{"compound": "NaKRbP", "space_group": "P63mc", "method": "r2SCAN meta-GGA", "remark": "without LO-TO splitting", "top optical phonon [cm⁻¹]": 184}
{"compound": "IrO2(100)/Ho2O2Se(01-11) interface", "method": "r²SCAN+rVV10", "remark": "this method failed a lab check: work of separation", "work of separation [J/m²]": 1.62}